{"formula": "hexagonal La₆RhZn₂", "sg": "No. 189", "xc": "DFT (r2SCAN)", "resistivity × MFP, worst axis [×10⁻¹⁶ Ω m²]": 36.7, "transport spin polarization [%]": 6}
{"formula": "monoclinic As₄HfNi₃PdZr₂", "sg": "No. 6", "xc": "DFT (r2SCAN)", "resistivity × MFP, worst axis [×10⁻¹⁶ Ω m²]": 192}
{"formula": "CoRuTe4", "sg": "P21/c", "xc": "DFT (r2SCAN)", "resistivity × MFP, worst axis [×10⁻¹⁶ Ω m²]": 68.8, "transport spin polarization [%]": 74}
{"formula": "tetragonal AlLa₂Li₃Sn₄", "sg": "No. 115", "xc": "DFT (r2SCAN)", "resistivity × MFP, worst axis [×10⁻¹⁶ Ω m²]": 243}
{"formula": "monoclinic Cu₇Pd₃", "sg": "No. 12", "xc": "DFT (r2SCAN)", "resistivity × MFP, worst axis [×10⁻¹⁶ Ω m²]": 12.0}
{"formula": "trigonal Ir₂PtRh₂", "sg": "No. 164", "xc": "DFT (r2SCAN)", "resistivity × MFP, worst axis [×10⁻¹⁶ Ω m²]": 5.27}
{"formula": "TaNb3Mo", "sg": "Cm", "xc": "DFT (r2SCAN)", "resistivity × MFP, worst axis [×10⁻¹⁶ Ω m²]": 7.69}
{"formula": "Ti3NTe", "sg": "Cmcm", "xc": "DFT (r2SCAN)", "resistivity × MFP, worst axis [×10⁻¹⁶ Ω m²]": 34.8, "transport spin polarization [%]": 3}
{"formula": "tetragonal Bi₂La₃Y", "sg": "No. 115", "xc": "r²SCAN+rVV10", "resistivity × MFP, worst axis [×10⁻¹⁶ Ω m²]": 62.9, "transport spin polarization [%]": 7}
{"formula": "Hf3Ti2Sb3", "sg": "P63/mcm", "xc": "DFT (r2SCAN)", "resistivity × MFP, worst axis [×10⁻¹⁶ Ω m²]": 26.4}
{"formula": "orthorhombic trinickel boride (Ni₃B)", "sg": "No. 62", "xc": "DFT (r2SCAN)", "resistivity × MFP, worst axis [×10⁻¹⁶ Ω m²]": 17.1}
{"formula": "rhombohedral Au₄BaCa₂Mg", "sg": "No. 166", "xc": "DFT (r2SCAN)", "resistivity × MFP, worst axis [×10⁻¹⁶ Ω m²]": 21.0}
{"formula": "tetragonal Mn₄PdV₅", "sg": "No. 123", "xc": "DFT (r2SCAN)", "resistivity × MFP, worst axis [×10⁻¹⁶ Ω m²]": 13.5, "transport spin polarization [%]": -59}
{"formula": "tetragonal Sc₃Zn₅", "sg": "No. 139", "xc": "DFT (r2SCAN)", "resistivity × MFP, worst axis [×10⁻¹⁶ Ω m²]": 34.2}
{"formula": "hexagonal As₄Ni₆Y", "sg": "No. 187", "xc": "DFT (r2SCAN)", "resistivity × MFP, worst axis [×10⁻¹⁶ Ω m²]": 21.9}
{"formula": "hexagonal AuLiSn", "sg": "No. 194", "xc": "DFT (r2SCAN)", "resistivity × MFP, worst axis [×10⁻¹⁶ Ω m²]": 16.2}